bcc Fe (Im-3m); DFT-r2SCAN; nearest neighbours (Fe–Fe): 2.48 Å
tetragonal Pd₂AgZn (P4/mmm), using the Au₂AgZn cell parameters; DFT-r2SCAN; mean distance to the nearest neighbour: 2.728 Å; mean distance from the Pd site to its 13 nearest neighbours: 2.898 Å
tetragonal CrCu₄ (I4/m); SevenNet-l3i5 (machine-learned potential); bulk modulus: 130 GPa
tetragonal RhAgIn₂ (P4/mmm); DFT-r2SCAN; electrons per atom (filled shells, Rh 4d): 8.5; band centre from the Fermi level (filled shells, Rh 4d): -2.39 eV; electrons per atom (filled shells, Ag 4d): 9.8; band centre from the Fermi level (filled shells, Ag 4d): -5.53 eV; electrons per atom (filled shells, In 5s): 1.1; band centre from the Fermi level (filled shells, In 5s): -6.63 eV
cubic V₆WGe (Pm3̄); HSE12; density of states within about 0.2 eV of the Fermi level: 0.420 states/eV per atom
rhombohedral K₄HgAs₂ (R3̄m), neutral Hg vacancy (VHg), Hg-rich growth conditions; r2SCAN+rVV10 (remark: ends as As on Hg's site beside a vacancy of As); formation energy: 1.80 eV
tetragonal K₄Au₂Se (I4/mmm); r2SCAN+rVV10; volume: 32.6 Å³ per atom
monoclinic Ba₄Ga₂O₇ (P2₁/c), neutral O vacancy (VO), Wyckoff position 4e at (0.28, 0.72, 0.23), O-rich limit; DFT-r2SCAN; unrelaxed formation energy: 4.91 eV; change of net moment: 0.0 μB